First-principles data

ReMoSSe3 (space group P3m1) was studied in HSE06+D3(BJ), where its unit-cell volume equals 107.3 Å³ and its number of formula units Z equals 1.

Within LC-ωPBE, Cu2CdSiSe4 (space group I-42m) is found to have a unit-cell volume (Z = 2) of 348.2 Å³.

LaTaO4 (space group P-4m2, #115) was studied in GGA-PBEsol, where its conventional cell volume (6 atoms) equals 73.94 Å³.

Within LDA, AgInCuSn (space group Pm, #6) is found to have a cell volume (8 atoms) of 150.6 Å³.

ZrZnInAl (space group P4/mmm, #123) was studied in r²SCAN, where its volume of the conventional unit cell equals 146.8 Å³ and its number of formula units Z equals 2.

NaNbTe2 (space group R3m, #160) was studied in r2SCAN+rVV10, where its conventional cell volume (hexagonal axes) equals 300.8 Å³ and its number of formula units Z equals 3.

FeRhAl2 (space group Fm-3m, #225) was studied in GGA-PBEsol, where its unit cell volume equals 199.2 Å³ and its number of formula units Z equals 4.

Within r²SCAN, AgGaGe5 (space group P4/mmm, #123) is found to have a volume of the conventional unit cell (7 atoms) of 136.0 Å³.

Within OFR2, L21 ZrCo2Al is found to have a volume of the conventional unit cell of 216.6 Å³ and a number of formula units Z of 4.

CoNi8 (space group I4/mmm, #139) was studied in GGA-PBEsol, where its volume of the unit cell equals 186.9 Å³, its number of atoms in the cell equals 18 and its volume per atom equals 10.38 Å³.

WRu2Ir (space group Cmcm) was studied in r²SCAN, where its unit cell volume equals 226.4 Å³ and its number of atoms in the cell equals 16.

RbAg3Au2 (space group P6/mmm, #191) was studied in r²SCAN, where its volume of the conventional unit cell equals 134.5 Å³ and its number of formula units Z equals 1.

Within r²SCAN, UIrAl (space group P-62m, #189) is found to have a unit cell volume of 170.7 Å³ and a number of atoms in the cell of 9.

YNbCo (space group Pbcm, #57) was studied in r²SCAN, where its cell volume equals 235.6 Å³ and its number of atoms in the cell equals 12.

half-Heusler TiPtGe (space group F-43m) was studied in GGA-PBEsol, where its unit cell volume (Z = 4) equals 207.3 Å³.

Within r²SCAN, Co2InGe (space group Fm-3m, #225) is found to have a unit cell volume of 217.2 Å³ and a number of atoms in the cell of 16.

Within GGA-PBE, Dy9Co2As4 (space group P4/mbm, #127) is found to have a unit-cell volume (Z = 2) of 697.8 Å³ and a volume per atom of 23.26 Å³.

Within AM05, NiCu3In2 (space group P-3m1, #164) is found to have a conventional cell volume of 84.84 Å³, a number of atoms in the cell of 6 and a volume per atom of 14.14 Å³.

YSc2N3 (space group I4/mmm, #139) was studied in GGA-PBEsol, where its unit cell volume equals 147.5 Å³, its number of atoms in the cell equals 12 and its volume per atom equals 12.29 Å³.

Within r2SCAN+rVV10, NaCl-type BaPo is found to have a conventional cell volume (Z = 4) of 365.2 Å³.

Within r2SCAN+rVV10, K2I3Br (space group C2/m, #12) is found to have a conventional cell volume of 511.4 Å³ and a number of formula units Z of 2.

Within r²SCAN, ReCo7Pd24 (space group Pm-3m, #221) is found to have a volume of the unit cell (Z = 1) of 458.6 Å³ and a volume per atom of 14.33 Å³.

Within GGA-PBEsol, CaZn2S2Te (space group P3m1) is found to have a unit cell volume of 153.5 Å³, a number of atoms in the cell of 6 and a volume per atom of 25.58 Å³.

Within LDA, TaSe2 (space group R-3m, #166) is found to have a volume of the conventional unit cell (hexagonal axes) of 189.8 Å³ and a number of formula units Z of 3.

CoNi3Se4 (space group P-43m, #215) was studied in MACE-MPA-0 (machine-learned potential), where its conventional cell volume equals 150.4 Å³ and its number of formula units Z equals 1.

Within r²SCAN, PtIr5Al6 (space group Cmmm, #65) is found to have a conventional cell volume of 327.1 Å³ and a number of formula units Z of 2.

Within r²SCAN, Ca6AgGa2 (space group P42/mnm) is found to have a cell volume V (18 atoms) of 529.0 Å³.

Within PBE+D3(BJ), TaS2 (space group R-3m) is found to have a unit cell volume (hexagonal axes) of 337.6 Å³ and a number of atoms in the cell of 18.

NaLaTi2O6 (space group P4/mmm, #123) was studied in MACE-MPA-0 (machine-learned potential), where its volume of the conventional unit cell (Z = 1) equals 119.6 Å³ and its volume per atom equals 11.96 Å³.

ordered Zn0.5Hg0.5Se (space group Cm, #8) was studied in vdW-DF3-opt1, where its unit-cell volume (16 atoms) equals 405.7 Å³.

Mg2HgAl2Se6 (space group C2, #5) was studied in r²SCAN, where its unit-cell volume equals 578.4 Å³, its number of atoms in the cell equals 22 and its volume per atom equals 26.29 Å³.

GaP was studied in GGA-PBEsol, where its unit cell volume (8 atoms) equals 160.6 Å³.